First-principles data

We ran r²SCAN and r²SCAN+rVV10 on WMo₂Se₆ (space group P3m1, No. 156) and found that its static dielectric constant κ is 12.1.
We ran r2SCAN on La₄CoBiSb (space group Amm2, No. 38) (uniaxial strain ∥ [100]: +1.5%) and found that its calculated band-gap energy is 0.00 eV.
When SrGaGeH (space group P3m1, No. 156) (at 300 kelvin) is calculated with r2SCAN, the intragrain lattice thermal conductivity along a for a grain size of 100 nm is 7.2 W m⁻¹ K⁻¹, the single-grain lattice thermal conductivity κl (b axis, 100 nm grain) is 7.2 W m⁻¹ K⁻¹ and the lattice thermal conductivity along the c axis within a single 100 nm grain is 4.3 W m⁻¹ K⁻¹.
We ran r2SCAN on D019 MoCo₃ (space group P6₃/mmc, No. 194) and found that its near-Fermi-level density of states (DOS, window half-width ≈ 0.2 eV) is 0.622 states/eV per atom, its spin polarisation near the Fermi level is 21.84 % and its largest single-site spin moment (m_max) is 0.824 μ_B.
We ran HSE06 on Ag-site Sr in delafossite AgScO₂ (remark: further charges may be stable) and found that its (+1/0) donor level above the valence band is 3.15 eV and its (+1/0) donor level below the conduction band is 0.36 eV.
When NiPd₆In (space group P4/mmm, No. 123) is calculated with r2SCAN, the volume is 15.0 A^3/atom.
We ran HSE06 on ZrOSCl₆ (space group P2₁/c, No. 14) and found that its calculated band-gap energy is 4.45 eV.
We ran MACE-MPA-0+D3(BJ) (machine-learned potential) on C₅H₅N₃O (space group P-1, No. 2) (pressure: 6 GPa) (remark: without LO-TO splitting) and found that its highest optical phonon frequency at Γ is 3523 cm^-1.
We ran r2SCAN on ScMnFe (space group Imma, No. 74) and found that its largest spin magnetic moment in an atom-centered sphere is 3.19 μ_B and its energy of the lowest competing magnetic order relative to the lowest altermagnetic order is -62 meV per magnetic atom.
When dinickel germanide (space group P-62m, No. 189) is calculated with r2SCAN, the Ni–Ge nearest-neighbor distance is 2.32 Å.
We ran r²SCAN with HSE06 band edges on Ru vacancy in RuSbS (space group P21/c) (remark: further charges may be stable) and found that its number of unpaired electrons in the +1 charge state is 1, its number of unpaired electrons in the -1 charge state is 1 and its number of unpaired electrons in the -2 charge state is 0.00.
We ran HSE06+SOC on ZnIn2SnP4 (space group I-42m) and found that its undoped Seebeck coefficient at 900 K is -443 uV/K.
When the CuInS₂(103) [I-42d]/CuGaS₂(103) [I-42d] interface is calculated with HSE06 (remark: not checked against measurements), the valence band offset of CuInS₂ with respect to CuGaS₂ is 0.06 eV and the conduction band offset of CuInS₂ with respect to CuGaS₂ is -0.93 eV.
We ran LDA on KGa₆ (space group Pm-3m, No. 221) (remark: doubtful) and found that its near-Fermi-level density of states (DOS, window half-width ≈ 0.2 eV) is 0.368 states/eV per atom.
When tricalcium aluminate (space group I4/mmm, No. 139) is calculated with r2SCAN, the formation energy is -3.25 eV atom⁻¹. Measurements on Ca3Al2O6 (Pa-3) find a formation enthalpy of -3600 kJ/mol (298 K).
We ran r2SCAN on Ba₂RhPd (space group Pmma, No. 51) and found that its mass per unit volume is 6.53 g cm⁻³, its formation energy ΔEcp relative to the most competing phases is 24 meV atom⁻¹, its crystal binding energy relative to isolated atoms is 3.79 eV atom⁻¹ and its N(EF) is 0.49 per eV per atom.